First-principles data

| compound | space group | theory | result |
|---|---|---|---|
| RbAuH2 | P63/mmc | r²SCAN | pressure derivative of the average refractive index (dn/dP) 53.40 10⁻³ per GPa; maximum stress-optic constant C 28.05 per TPa; maximum acousto-optic figure of merit M_2 for longitudinal waves 87.2 10⁻¹⁵ s³/kg |
| monoclinic Sr2P2Se6 | P2_1/c | r2SCAN+rVV10 | pressure derivative of the average refractive index (dn/dP) 43.33 10⁻³ per GPa; maximum stress-optic constant C 27.6 per TPa; maximum acousto-optic figure of merit M_2 for longitudinal waves 82.5 10⁻¹⁵ s³/kg; maximum Brillouin figure of merit n⁷p²/(ρv) 2079 10⁻⁹ m² s/kg |
| RbGeI3 | Pna21 | r2SCAN+rVV10 | pressure derivative of the average refractive index (dn/dP) 193.11 10⁻³ per GPa; maximum stress-optic constant C 271.39 per TPa; maximum acousto-optic figure of merit M_2 for longitudinal waves 1707.34 10⁻¹⁵ s³/kg; maximum Brillouin figure of merit n⁷p²/(ρv) 14939 10⁻⁹ m² s/kg |
| triclinic K2CsAs7P4 | P1 | r²SCAN | pressure derivative of the average refractive index (dn/dP) 186.79 10⁻³ per GPa; maximum stress-optic constant C 198.96 per TPa; maximum acousto-optic figure of merit M_2 for longitudinal waves 995.51 10⁻¹⁵ s³/kg; maximum Brillouin figure of merit n⁷p²/(ρv) 5494 10⁻⁹ m² s/kg |
| triclinic Tl4I6O6 | P-1 | r2SCAN+rVV10 | pressure derivative of the average refractive index (dn/dP) 88.60 10⁻³ per GPa; maximum stress-optic constant C 91.59 per TPa; maximum acousto-optic figure of merit M_2 for longitudinal waves 491.8 10⁻¹⁵ s³/kg; maximum Brillouin figure of merit n⁷p²/(ρv) 4741 10⁻⁹ m² s/kg |
| α-V2O5 | - | r²SCAN | pressure derivative of the average refractive index (dn/dP) 47.97 10⁻³ per GPa; maximum stress-optic constant C 23.13 per TPa; maximum acousto-optic figure of merit M_2 for longitudinal waves 139.34 10⁻¹⁵ s³/kg; maximum Brillouin figure of merit n⁷p²/(ρv) 1619.2 10⁻⁹ m² s/kg |
| monoclinic Tl2TeO3 | P2_1/c | r2SCAN+rVV10 | pressure derivative of the average refractive index (dn/dP) 76.33 10⁻³ per GPa; maximum stress-optic constant C 73.2 per TPa; maximum acousto-optic figure of merit M_2 for longitudinal waves 364.11 10⁻¹⁵ s³/kg; maximum Brillouin figure of merit n⁷p²/(ρv) 1784.3 10⁻⁹ m² s/kg |
| delafossite RhCuO2 | R-3m | r²SCAN | pressure derivative of the average refractive index (dn/dP) -0.37 10⁻³ per GPa; maximum stress-optic constant C 22.85 per TPa; maximum acousto-optic figure of merit M_2 for longitudinal waves 9.36 10⁻¹⁵ s³/kg; maximum Brillouin figure of merit n⁷p²/(ρv) 347.9 10⁻⁹ m² s/kg |